crystal  symmetry  functional  remark  result
PtPd3Ca2  R-3m  r2SCAN  -  unit cell volume (hexagonal axes, 18 atoms) 337.3 Å³
Ge  P43212  PBEsol  -  unit-cell volume (12 atoms) 246.2 Å³; volume per atom 20.52 Å³
Rb2SnClI5  I4mm  MACE-MPA-0 (machine-learned potential)  -  unit cell volume (18 atoms) 802.6 Å³
ScN  P-6m2  WC  -  unit cell volume (Z = 1) 23.06 Å³
PdPtSi2  Pmn2_1  PET-OMAD-S (machine-learned potential)  -  unit cell volume (8 atoms) 117.6 Å³
S3O4Cl4  P1  r2SCAN+D3  -  volume of the unit cell 258.6 Å³; number of formula units Z 1
CoFe2K2  Cmce  PBE  -  cell volume (Z = 4) 489.6 Å³; volume per atom 24.48 Å³
NaBr2F8  I422  r2SCAN  -  unit cell volume (22 atoms) 348.0 Å³
Ga3InTe2Se2  P3m1  PBEsol+D3(BJ)  -  cell volume V 212.8 Å³; number of formula units Z 1
Nb3TaC2Sb2  P3m1  HSE12+SOC  -  unit cell volume 124.7 Å³; number of formula units Z 1
α-mercuric sulfide  -  PET-OMAD-S (machine-learned potential)  -  unit cell volume (Z = 3) 139.4 Å³
ZnSi  Pnma  PET-OMat-S (machine-learned potential)  -  volume of the unit cell (8 atoms) 136.4 Å³
HfMgN2  I4_1/amd  SG4  -  conventional cell volume 175.3 Å³; number of atoms in the cell 16
SnSb2Te4  R-3m  vdW-DF3-opt2  -  cell volume V (hexagonal axes, Z = 3) 678.3 Å³
Al3GaYN5  Imm2  SevenNet-l3i5 (machine-learned potential)  -  cell volume V (Z = 2) 245.0 Å³
AgSrBaGe  R3m  r2SCAN  -  volume of the conventional unit cell (hexagonal axes) 471.5 Å³; number of formula units Z 3; volume per atom 39.29 Å³
Rb2NaBi  Cmcm  r2SCAN  -  volume of the conventional unit cell 698.3 Å³; number of formula units Z 4
delafossite CuScO2  R-3m  r2SCAN  -  unit-cell volume (hexagonal axes) 152.5 Å³; number of formula units Z 3
copper monoselenide  P4_2/mmc  PBEsol  -  unit cell volume (4 atoms) 82.11 Å³; volume per atom 20.53 Å³
BeLiP  P4/nmm  r2SCAN  -  unit-cell volume (Z = 2) 78.18 Å³
Sr3Ga3Ge2TaO14  P321  r2SCAN  -  unit-cell volume (23 atoms) 313.3 Å³; volume per atom 13.62 Å³
AuNiGd2  Amm2  r2SCAN  -  volume of the unit cell 180.9 Å³; number of atoms in the cell 8
Ni3In2As  R-3m  r2SCAN  -  unit cell volume (hexagonal axes) 264.1 Å³; number of formula units Z 3
YVO3  Imma  PBEsol  -  volume of the conventional unit cell (20 atoms) 220.8 Å³
Tl5IBr8  I-4  r2SCAN+rVV10  -  volume of the unit cell 942.2 Å³; number of atoms in the cell 28
CsRhTe2  R-3m  r2SCAN+rVV10  -  conventional cell volume (hexagonal axes) 365.6 Å³; number of formula units Z 3
AlGaIn2S6  P-6m2  PBEsol  -  unit cell volume 206.5 Å³; number of atoms in the cell 10; volume per atom 20.65 Å³
Heusler SnCo2Ti  -  PBEsol  -  volume of the unit cell 216.4 Å³; number of atoms in the cell 16; volume per atom 13.52 Å³
MoW3S8  P-6m2  rVV10  -  volume of the conventional unit cell 240.8 Å³; number of formula units Z 1
MnPt5Fe2  I4/mmm  PET-OMat-S (machine-learned potential)  not the ground state  volume of the unit cell (16 atoms) 234.3 Å³
Lu5BiSe4  Immm  HSE06  -  cell volume (Z = 2) 475.6 Å³
K2LiOCl  P4/mmm  r2SCAN  -  cell volume V (5 atoms) 105.8 Å³